Computed values

Formula	Space group	System	Functional	Remark	Result	measured
CsLiCl2	P4/nmm	-	r²SCAN+rVV10	-	calculated minimum direct energy gap 6.12 eV	-
MnYSi	P4/nmm	(1 0 3) surface, terminated by Si over Y (out of YMn), Mn (out of YMn) and Si	r²SCAN	-	isotropic surface stress f (tensile positive) 0.8 N/m	-
NiCrO5P	C2/c	at 600 K	r²SCAN+U	-	κ_lat (a axis) 7.1 W/m·K; b-direction phonon thermal conductivity k_ph 6.9 W/m·K; κ_ph ∥ c 5.3 W/m·K	-
molybdenum diphosphide (MoP2)	C2/m	+3% biaxial strain in the (001) plane	r²SCAN	-	d_max from P to its first coordination shell 2.803 angstrom; ε_zz (z normal to the (001) plane) -1.867 %	-
Sc5CoAl4	P4/mmm	-	r²SCAN	-	Sc 3d PDOS per atom integrated over occupied states 2.0; band center ε_3d − E_F of occupied Sc states -1.81 eV; Co 3d PDOS per atom integrated over occupied states 7.8; band center ε_3d − E_F of occupied Co states -2.14 eV; Al 3p PDOS per atom integrated over occupied states 2.4; band center ε_3p − E_F of occupied Al states -2.58 eV	-
HfCs6S4	P6_3mc	-	r²SCAN+rVV10	-	cohesive energy per atom 3.47 eV atom⁻¹; D_calc 4.16 g/cm³; spin-orbit-corrected formation energy per atom -1.317 eV atom⁻¹	-
Hf4Fe4Ge7	I4/mmm	-	r²SCAN	-	DOS at E_F with SOC 0.44 per eV per atom	-
TiIn2NaI6	P1	-	r²SCAN+U+rVV10	-	m_e* at 14° from [10−1] 3.2 m0; effective electron mass at 15° to the b* axis 4.4 m0; m_e* at 20° from [101] 9.5 m0	-
Ru6MnNb5	Immm	-	r²SCAN	-	magnetization M 0.00 μB/atom	-
double perovskite ScSr2SbO6	P2_1/c	point defect W_Sb	r²SCAN with HSE06 band edges	further charges may be stable	full width at half maximum of the emission band at 300 K for hole capture at charge 0 0.73 eV	-
SnZn2Se4	I-4	point defect Vac_Zn, site 2a at 0 0 0	HSE06	further charges may be stable	transition level ε(0/2-) measured from the VBM 0.90 eV; transition level ε(0/2-) measured down from the CBM 0.87 eV	-
Ce2OsPt3Si4	P-4m2	-	r²SCAN	-	size of the spin moment per cerium atom with spin-orbit interaction included 0.78 μ_B	-
ordered AgTe0.5SeS0.5	Cc	-	r²SCAN with spin–orbit coupling	The undoped crystal's own electrons and holes change the coefficient by 10 μV/K or more up to 10¹⁸ per cm³ at 600 K and up to 10¹⁹ at 900 K, and the second set's often at heavier doping and lower temperature too. Those values hang on the gap, and on giving electrons and holes the same relaxation time. r2SCAN usually makes a gap too narrow. HSE06 gives these bands a gap of 1.24 eV	intrinsic conductivity per unit relaxation time (σ/τ) along the best-conducting principal axis at T = 600 K 0.0080 ×10¹⁸ per Ω m s; intrinsic conductivity per unit relaxation time (σ/τ) along the best-conducting principal axis at T = 900 K 0.16 ×10¹⁸ per Ω m s; intrinsic conductivity per relaxation time σ/τ at 600 K along the second most conductive axis 0.0062 ×10¹⁸ per Ω m s; intrinsic conductivity per relaxation time σ/τ at 900 K along the second most conductive axis 0.13 ×10¹⁸ per Ω m s; σ_3/τ (undoped, 600 K) 0.0029 ×10¹⁸ per Ω m s; σ_3/τ (undoped, 900 K) 0.065 ×10¹⁸ per Ω m s	-
Tl2PbCl2F2	I4/mmm	-	r²SCAN+rVV10	-	E(VB) − E(VB−1) 2.03 eV	-
CaBiS2Br	C2/m	+1% biaxial strain in the (010) plane	PBEsol	without LO-TO splitting	maximum zone-center phonon frequency (no LO-TO splitting) 291 cm^-1	-
gallium sesquioxide (Ga2O3)	R-3m	-	HSE06	-	calculated energy band gap 4.25 eV	Ga2O3 (β, C2/m): band gap = 4.7 eV (approximate)